Calculated properties

Fe1 Ru2 Ta1 (space group Fm-3m) by r²SCAN -> μ_0M_s 0.95 T, spin polarization P at the Fermi energy -18 %
HgZnTe (11.4% Hg) (space group F-43m), random mixed crystal by r²SCAN+rVV10 -> average Hg–Te nearest-neighbor distance 2.80 Å, average Zn–Te nearest-neighbor distance 2.64 Å
Co1 Zr2 (space group C2/m) by r²SCAN -> Zr 4d projected DOS at the Fermi level (states/eV per Zr atom) 0.77, Co 3d projected DOS at the Fermi level (states/eV per Co atom) 0.51
ErAuSn (space group P63mc), (10-10) surface, 4.0 Å film by r²SCAN (remark: doubtful: the average over energy may be far from the value at the Fermi level itself, and can even change the other way) -> N(E) within ~0.2 eV of E_F 1.485 states/eV per atom
Pb2Pa2O7 (space group Cmmm) by r²SCAN -> electron effective mass m_e* along the a direction 1.2 m0, conduction-band effective mass along c 1.3 m0, conduction-band effective mass along b 3.9 m0
N1 Zn3 Zr3 (space group Fd-3m) by r²SCAN -> average linear thermal expansion coefficient at 100 K 6.6 ppm/°C, average linear thermal expansion coefficient at 200 K 9.4 ppm/°C, average linear thermal expansion coefficient at 300 K 10.4 ppm/°C, average linear thermal expansion coefficient at 400 K 10.9 ppm/°C, average linear thermal expansion coefficient at 500 K 11.2 ppm/°C, average linear thermal expansion coefficient at 700 K 11.5 ppm/°C
CaF2 (111) with an Ag2SO4 (001) overlayer by r²SCAN+rVV10 with HSE06 band edges -> valence-band edge of Ag2SO4 above that of CaF2 3.08 eV, conduction-band edge of Ag2SO4 above that of CaF2 -3.25 eV
Ba1 Ge1 Sr1 Zn1 (space group F-43m) by r²SCAN -> reflectance at a wavelength of 450 nm 68 %, reflectance at a wavelength of 550 nm 56 %, reflectance at a wavelength of 633 nm 53 %, reflectance at a wavelength of 650 nm 54 %
Fe5 Ga3 Sn2 (space group Cmcm) by r²SCAN -> magnetic moment 1.18 Bohr magnetons per atom
Ga2 Pd4 Sc1 Y1 (space group P-6m2) by r²SCAN -> EFG V_zz (Y) -5.15 ×10²¹ V/m², η of the EFG at Y 0.00, EFG V_zz (Sc) -2.17 ×10²¹ V/m², η of the EFG at Sc 0.00, size of the Sc NMR quadrupolar coupling C_Q 11.5 MHz, highest NQR transition frequency for Sc 2.47 MHz
V3S (110) deposited on HgPo (100) by r²SCAN+rVV10 -> ideal work of separation 2.10 J m-2, minimum interfacial distance 2.79 Å, work function of V3S minus that of HgPo -1.36 eV
Be6 N4 O1 Sr1 (space group C2/c) by r²SCAN -> size of the O NMR quadrupolar coupling C_Q 1.50 MHz, highest NQR transition frequency for O 0.414 MHz
Fe-langasite Ba3Fe3Si2TaO14, neutral point defect V_Fe, periodic cell with 46 atoms by HSE06 (remark: not the ground state) -> theoretical max. energy gap near E_F 1.325 eV, theoretical energy separation between the highest filled and lowest empty states 1.325 eV, cell spin magnetic moment 22 μB, maximum site-projected spin moment 4.061 μB
Ba2RuH6 (space group Fm-3m) by r²SCAN+SOC -> valence-band Δ_SO 0.094 eV, magnitude of the valence-band spin splitting 0.00 meV, valence-band spin-splitting strength α_v 0.00 eV Å, conduction-band spin splitting Δ_c 0.00 meV, linear spin-splitting coefficient of the conduction band 0.00 eV Å
ordered Ba0.5Ca0.5Zn5 (space group Pmmm) by r²SCAN (remark: metallic, and in good metals electrons carry most of the heat) -> Pugh's ductility index (B/G) 2.04, P-wave velocity V_P 4.07 km/s, transverse sound velocity 2.22 km/s, average sound speed v_avg 2.47 km/s, Debye temp. 279 K, amorphous limit of the lattice thermal conductivity 0.68 W/mK
Ba4PdAu (space group P4/mmm) by r²SCAN -> mean Bader atomic volume of barium 35.4 Å³, mean Bader atomic volume of palladium 47.8 Å³, mean Bader atomic volume of gold 51.8 Å³
Al2 Ba2 Ge3 (space group C2/m) by r²SCAN -> 5p orbital population per Ba atom (occupied states) 5.9, occupied Ba 5p band center relative to the Fermi level -13.56 eV, 3p orbital population per Al atom (occupied states) 2.0, occupied Al 3p band center relative to the Fermi level -3.80 eV, 4s orbital population per Ge atom (occupied states) 1.5, occupied Ge 4s band center relative to the Fermi level -7.93 eV
Al2 Cu3 Hf2 Pd1 (space group P3m1) by r²SCAN -> N(E_F) including spin-orbit coupling 0.30 per eV per atom
Co2 Cr1 Ni9 (space group P4/mmm) by r²SCAN -> width of the hyperbolic frequency range 0.00 eV, ⟨ε_2^inter⟩ (800–2500 nm) 60
In2 Sr1 (space group Imma) by r²SCAN -> product of resistivity and electron mean free path along the least favourable axis 52.8 ×10⁻¹⁶ Ω m²
Si1 Sr1 Zn1 (space group C2/m) by r²SCAN -> reflectance at a wavelength of 450 nm 54 %, reflectance at a wavelength of 550 nm 51 %, reflectance at a wavelength of 633 nm 51 %, reflectance at a wavelength of 650 nm 51 %
ordered In0.5Ga0.5Se0.75Te0.25 (space group Pm) by r²SCAN+D3(BJ) -> cell volume per atom 28.6 Å³/atom
Rb2Ag2ThTe4 (space group C2/m) by r²SCAN+rVV10 -> hole eff. mass (b direction) 0.26 m0, hole effective mass along the a axis 1.4 m0, hole effective mass m_h* normal to the (001) plane 17 m0
Ga2 Pd1 Sr1 (11-20) (space group R-3m), film 6.5 angstroms in thickness by PBEsol -> surface formation energy 0.99 J m-2